According to r²SCAN+rVV10, C24H28Co2 in P-1 has a volume of the conventional unit cell (54 atoms) of 464.9 Å³.